We ran r2SCAN meta-GGA on Al$_{2}$Na$_{2}$O$_{7}$Sb$_{2}$ (P$\bar{3}$) and found that its conventional cell volume (13 atoms) is 193.7 Å³.
We ran r2SCAN meta-GGA on HfZr (P-6m2) and found that its volume of the conventional unit cell (2 atoms) is 45.84 Å³.
We ran SevenNet-0 (machine-learned potential) on Tl2ClBr (P4/mmm) and found that its conventional cell volume is 146.8 Å³, its number of atoms in the cell is 4 and its volume per atom is 36.70 Å³.
We ran HSE06 hybrid DFT on O$_{8}$Sn$_{3}$Ti (Pc) and found that its unit cell volume (24 atoms) is 279.4 Å³.
We ran PET-OMat-S (machine-learned potential) on As$_{2}$MgNi$_{5}$ (C2/m) and found that its cell volume V (Z = 2) is 216.1 Å³ and its volume per atom is 13.51 Å³.
We ran rVV10 on C2H6Cl5SeTa (Cmc21) and found that its unit cell volume is 1019 Å³, its number of atoms in the cell is 60 and its volume per atom is 16.98 Å³.
We ran DFT (PBE) on IrMn (P6$_{3}$/mmc) and found that its unit cell volume (4 atoms) is 54.60 Å³.
When NiTh (Pnma) is calculated with PET-OMat-S (machine-learned potential), the cell volume is 343.4 Å³ and the number of formula units Z is 8.